DFT results

formula & space group & system & theory & longest Sc bond length in the first coordination shell [Å] & strain averaged over the two transverse directions [%] \\
\hline
orthorhombic BaScCuSe3 & Cmcm, no. 63 & [100] axis strained uniaxially by -1.5% & DFT (r2SCAN) & 2.756 & 0.367 \\